Simulation summary

Task: estimate the r2SCAN+U result for Cl9Cu2NiRb3 (P-3m1).
Answer: spin polarization of the density of states at the Fermi level 100 %